## Au3NaSe2 (space group P-3m1)
DFT-r2SCAN results
density ρ: 7.96 g/cm^3
E_hull (compound itself excluded from the hull): 79 meV atom⁻¹
E_coh: 3.06 eV/atom

## N2O2S3 (space group C2/c)
r2SCAN+D4 results
density ρ: 2.18 g/cm^3
E_hull (compound itself excluded from the hull): 312 meV atom⁻¹

## BaCsPt4 (space group F-43m)
DFT-r2SCAN results
density ρ: 13.52 g/cm^3
E_hull (compound itself excluded from the hull): 93 meV atom⁻¹
E_coh: 4.71 eV/atom
Fermi-level density of states: 0.31 per eV per atom

## ILi (space group Fm-3m), biaxial ε_∥ = -1.5%, (001) plane
DFT-PBEsol results
density ρ: 4.416 g/cm^3
average distance from each atom to its closest neighbor: 2.907 Å
shortest center-to-vertex distance in the I coordination polyhedron: 2.907 Å
longest I bond length in the first coordination shell: 2.978 Å
relative change in the (001) interplanar spacing: 0.908 %
measured: unstrained ILi (Fm-3m): density = 4.06 g/cm³ (298 K)

## Ru2Si2Th (space group P4/nmm)
DFT-r2SCAN results
density ρ: 9.45 g/cm^3
E_hull (compound itself excluded from the hull): 139 meV atom⁻¹
E_coh: 6.43 eV/atom
Fermi-level density of states: 0.66 per eV per atom

## NiMn2(BO3)2 (space group P21212)
r2SCAN+U results
density ρ: 4.33 g/cm^3

## Hf2O6Te (space group P21)
DFT-r2SCAN results
density ρ: 8.13 g/cm^3
E_hull (compound itself excluded from the hull): 72 meV atom⁻¹
E_coh: 6.39 eV/atom

## V3HC2O2 (space group P-3m1)
DFT-PBE results
density ρ: 5.02 g/cm^3
E_coh: 6.13 eV/atom
Fermi-level density of states: 0.51 per eV per atom

## K2CuIO6 (space group R3)
DFT-r2SCAN results
density ρ: 4.19 g/cm^3
E_hull (compound itself excluded from the hull): 25 meV atom⁻¹
E_coh: 3.34 eV/atom

## Lu2MgO12Zr4 (space group P1)
DFT-r2SCAN results
density ρ: 6.68 g/cm^3
E_coh: 7.20 eV/atom

## SrCm2O4 (space group Cmcm)
DFT-r2SCAN results
density ρ: 9.48 g/cm^3
E_hull (compound itself excluded from the hull): 41 meV atom⁻¹
E_coh: 6.27 eV/atom

## CaBe2Ge2 (space group I4/mmm)
DFT-r2SCAN results
density ρ: 4.22 g/cm^3
E_coh: 3.78 eV/atom
Fermi-level density of states: 0.202 per eV per atom
measured: CaBe2Ge2 (CaBe2Ge2 type, P4/nmm): density = 4.21 g/cm³ (X-ray diffraction)

## As2Au3CsRb2 (space group R-3m)
r2SCAN+rVV10 results
density ρ: 7.26 g/cm^3
E_hull (compound itself excluded from the hull): -15 meV atom⁻¹
E_coh: 3.08 eV/atom

## Ag2Cs12S5 (space group Imm2)
DFT-PBE results
density ρ: 3.23 g/cm^3
E_hull (compound itself excluded from the hull): 42 meV atom⁻¹
E_coh: 2.29 eV/atom

## Ni2YZn (space group Pmma)
DFT-r2SCAN results
density ρ: 7.10 g/cm^3
E_coh: 4.13 eV/atom
Fermi-level density of states: 0.70 per eV per atom

## BaCd2P2 (space group P-3m1)
r2SCAN+rVV10 results
density ρ: 5.56 g/cm^3
E_coh: 3.15 eV/atom

## PtSiZr (space group Pnma)
r2SCAN+D4 results
density ρ: 10.72 g/cm^3
E_hull (compound itself excluded from the hull): -120 meV atom⁻¹
Fermi-level density of states: 0.09 per eV per atom

## AgBaSe3Y (space group Cmcm)
r2SCAN+rVV10 results
density ρ: 5.92 g/cm^3
E_hull (compound itself excluded from the hull): -22 meV atom⁻¹
E_coh: 4.79 eV/atom

## Ba2O4Sb (space group I4/mmm)
r2SCAN+rVV10 results
density ρ: 6.41 g/cm^3
E_coh: 5.10 eV/atom
Fermi-level density of states: 0.09 per eV per atom

## Al4Ni4SiSn (space group P3m1)
DFT-PBE results
density ρ: 5.70 g/cm^3
E_coh: 4.55 eV/atom
Fermi-level density of states: 0.22 per eV per atom

## Cu2Se4SnTl2 (space group Ibam)
r2SCAN+rVV10 results
density ρ: 7.22 g/cm^3
E_hull (compound itself excluded from the hull): 32 meV atom⁻¹
E_coh: 3.39 eV/atom

## BeMnN3P (space group Cc)
r2SCAN+rVV10 results
density ρ: 4.10 g/cm^3
E_coh: 5.15 eV/atom

## BeCN2 (space group Cmc21), without spin polarization
DFT-r2SCAN results
density ρ: 2.70 g/cm^3
E_coh: 5.84 eV/atom

## B2ClY2 (space group P63/mmc)
r2SCAN+rVV10 results
density ρ: 5.02 g/cm^3
E_hull (compound itself excluded from the hull): 28 meV atom⁻¹
E_coh: 5.67 eV/atom
Fermi-level density of states: 0.25 per eV per atom

## Li5NI2 (space group Immm)
r2SCAN+rVV10 results
density ρ: 3.14 g/cm^3
E_hull (compound itself excluded from the hull): -13 meV atom⁻¹
E_coh: 2.92 eV/atom

## H5K3Mn (space group I4/mcm)
DFT-r2SCAN results
density ρ: 1.79 g/cm^3
E_coh: 2.18 eV/atom

## Cr2LiMgO7 (space group P1)
r2SCAN+U results
density ρ: 3.12 g/cm^3

## AcAu2 (space group P6/mmm)
DFT-r2SCAN results
density ρ: 13.04 g/cm^3
E_hull (compound itself excluded from the hull): -63 meV atom⁻¹
E_coh: 4.38 eV/atom
Fermi-level density of states: 0.56 per eV per atom

## As3NaZn4 (space group R3m)
DFT-r2SCAN results
density ρ: 5.15 g/cm^3
E_hull (compound itself excluded from the hull): 15 meV atom⁻¹
E_coh: 2.29 eV/atom

## orthorhombic LaLuO3, without spin polarization
DFT-r2SCAN results
density ρ: 8.21 g/cm^3
E_coh: 7.14 eV/atom

## KTh2P3 (space group P-3m1)
DFT-r2SCAN results
density ρ: 5.73 g/cm^3
E_coh: 5.19 eV/atom

## B2Rh3U (space group P6/mmm)
DFT-PBE results
density ρ: 11.89 g/cm^3
E_hull (compound itself excluded from the hull): 17 meV atom⁻¹
E_coh: 6.52 eV/atom
Fermi-level density of states: 1.08 per eV per atom